Calculated properties

tetragonal As₂Ba₄O in I4mm by r2SCAN+rVV10 -> spontaneous polarization P_s 9.5 μC/cm2, ferroelectric switching barrier (upper bound) 3.1 meV atom⁻¹, upper bound on the polar well depth 3.1 meV atom⁻¹, upper bound on the ideal switching field 2.4 MV/cm, energy difference ΔE (non-polar reference minus polar structure) 3.1 meV atom⁻¹
rhombohedral P₁₂Sn₃Sr₁₄ in R3 by r2SCAN+rVV10 -> spontaneous polarization P_s 20.4 μC/cm2, ferroelectric switching barrier (upper bound) 67.0 meV atom⁻¹, upper bound on the polar well depth 67.0 meV atom⁻¹, upper bound on the ideal switching field 30.7 MV/cm, energy difference ΔE (non-polar reference minus polar structure) 67.0 meV atom⁻¹
monoclinic Br₂MoO₂ in Cc by r2SCAN+rVV10 -> spontaneous polarization P_s 30.8 μC/cm2, ferroelectric switching barrier (upper bound) 7.8 meV atom⁻¹, upper bound on the polar well depth 7.8 meV atom⁻¹, upper bound on the ideal switching field 3.0 MV/cm, energy difference ΔE (non-polar reference minus polar structure) 7.8 meV atom⁻¹
hexagonal ClLi in P6₃mc by r2SCAN meta-GGA -> spontaneous polarization P_s 29.1 μC/cm2, ferroelectric switching barrier (upper bound) 17.2 meV atom⁻¹, upper bound on the polar well depth -1.4 meV atom⁻¹, upper bound on the ideal switching field 13.0 MV/cm, energy difference ΔE (non-polar reference minus polar structure) 17.2 meV atom⁻¹
orthorhombic B₂BaH₁₄N₂ in Pnc2 by r2SCAN+rVV10 -> spontaneous polarization P_s 0.0 μC/cm2, ferroelectric switching barrier (upper bound) 0.4 meV atom⁻¹, upper bound on the polar well depth 0.4 meV atom⁻¹, energy difference ΔE (non-polar reference minus polar structure) 0.4 meV atom⁻¹